Computed values

DFT-PBEsol predicts that Co4Ag (Immm) has a unit cell volume (10 atoms) of 117.7 Å³.